- BaHf(PO4)2 in P-3m1: r²SCAN bulk modulus B 73 GPa
- Re2SbO6 in C2/c, holes: r2SCAN with spin–orbit coupling (remark: The undoped crystal's own electrons and holes change the coefficient by 10 μV/K or more up to 10²¹ per cm³ at 300 K, up to 10²¹ at 600 K and up to 10²¹ at 900 K, and the second set's often at heavier doping and lower temperature too. Those values, of which some even have their sign reversed, hang on the overlap, and on giving electrons and holes the same relaxation time. r2SCAN can close a real gap. HSE06 gives these bands no gap) thermoelectric power at 600 K and a carrier density of 1e+18 cm⁻³ -14 uV/K, thermoelectric power at 600 K and a carrier density of 1e+19 cm⁻³ -14 uV/K, thermoelectric power at 600 K and a carrier density of 1e+20 cm⁻³ -15 uV/K, thermoelectric power at 600 K and a carrier density of 1e+21 cm⁻³ -23 uV/K
- barium calcium indium phosphide (Ba2CaIn2P4) in C2/m: r2SCAN with spin–orbit coupling spin splitting of the valence band 0.00 meV, spin-splitting coefficient α_VB 0.00 eV Å, conduction band spin-splitting energy 0.00 meV, spin-splitting coefficient α for conduction electrons 0.00 eV Å
- C8H7BrO2 in P-1: r2SCAN+D3(BJ) longest center-to-vertex distance in the C coordination polyhedron 1.466 Å
- Sr2GeO4 in I4/mmm: r²SCAN energy separation between the two highest valence bands 0.02 eV
- strontium calcium hafnium oxide (Sr3CaHf4O12) in Pm, H interstitial (H_i): HSE (+/-) transition level above the valence band 4.23 eV, (+/-) transition level below the conduction band 1.68 eV
- Re(0001) on Sr2TiO4(001) (K2NiF4 structure): r2SCAN+rVV10 (remark: the interface didn't stay intact; this method failed a lab check: a work of adhesion's change between two substrates) reversible work per unit area to separate the interface into two free surfaces 1.33 J m-2, W_adh (upper limit 2 × metal surface energy) 1.33 J m-2, wetting angle 126 degrees
- Ba4V2O8Te in Cc: r²SCAN bulk modulus B 43 GPa
- ordered Sr0.2Ca0.8Se in C2/m: r2SCAN+rVV10 computed bandgap energy 2.47 eV
- calcium cobalt fluoride (CaCoF6) in R-3: r2SCAN+U m_e* 11.00 m_0
- HfAuCuIn intermetallic in F-43m: r²SCAN (remark: without LO-TO splitting) highest optical phonon frequency at Γ 142 cm⁻¹
- LiMgAg3 intermetallic in P4/mmm, (111) surface: r²SCAN surface formation energy 0.89 J m-2
- iron scandium iridium oxide (FeScIrO6) in P-31c, 600 K: r2SCAN+U cubic-to-harmonic force ratio in percent at classical thermal displacements 21, percentage contribution of four-phonon processes to the scattering of heat-carrying phonons 8, percent of lattice heat conduction due to interband phonon tunneling 18
- BaCuPo2O7 in Ama2: r2SCAN shifted to the HSE06 gap refractive index extrapolated to infinite wavelength 2.32, optical dielectric constant 5.40, refractive index at 589 nm 2.64, long-wavelength refractive-index anisotropy 0.288, refractive-index anisotropy at 589 nm 0.436, direct absorption edge (α = 1 μm⁻¹) 1.67 eV
- CsK2BO3 in Pmmn: HSE computed direct gap E_g^dir 4.57 eV, computed electronic band gap E_g with SOC included 4.45 eV
- Rb2PdF3I in Amm2: SevenNet-l3i5 (machine-learned potential) minimum optical phonon frequency ω_min at the Γ point (imaginary modes negative) 29.17 cm⁻¹